Computed values

* V2MnIr2Ru (space group I4mm): HSE06 (remark: doubtful: the cell and its end members may not have kept one structure) ΔH_mix relative to V2MnRu3 (P4/mmm) and V2MnIr3 (P4/mmm) -33.39 meV/atom